With PBEsol, we obtain for SnSi2Ge3 (space group I-4m2) a unit cell volume (12 atoms) of 281.6 Å³.